DFT results

According to DFT-r2SCAN, Ta2WRe intermetallic [Fm-3m] has an E_f of -0.3 eV atom⁻¹.
According to r2SCAN+rVV10, Nb5Te8 [P2/m] has a volume of 26 Å³ per atom.
At the r2SCAN+rVV10 level, C24H32FeN2O10 [P-1] shows an E_f of -0.4 eV atom⁻¹.
According to DFT-PBEsol, Pt2IrCu3 [P4/mmm] has a volume of 13 Å³ per atom.